First-principles data

ZrPtSi(10-10) slab [P-62m], film thickness 9.5 Å by N12 => work function 4.21 eV
NbW2S3Te3 [Cm], ultrathin sheet, number of layers: 1 by rVV10 (remark: doubtful) => work function 5.00 eV
Ta3Mo, thin film exposing the (001) face, roughly 11 Å in thickness, a {332} face of the cubic parent, outermost tantalum substituted with niobium by r2SCAN => work function 3.85 eV
Hf3Zr2Si4(30-2) slab [P21/c] by r2SCAN => work function 3.88 eV
MnGaSn, (001) film, about 12 Å thick, with Zn for the outermost Sn by HSE06 (remark: doubtful) => work function 3.95 eV
NbAg2(10-12) slab [P6/mmm] by r2SCAN => work function 4.22 eV
Y3CdN(130) slab [Imma] by r2SCAN => work function 2.92 eV
HfFeP(101) slab [Pnma], HfP termination above Hf by r2SCAN => work function 3.57 eV
Sc2Co2Si(100) slab [Immm], film thickness 3.8 Å by r2SCAN => work function 3.64 eV
Eu3As2S8(10-11) slab [R-3c], S termination above As by r²SCAN+rVV10 => work function 4.59 eV
RhIrSb(011) slab [Pnma] by r2SCAN => work function 4.63 eV
CrGa4(210) slab [Pnnm] by r2SCAN => work function 4.27 eV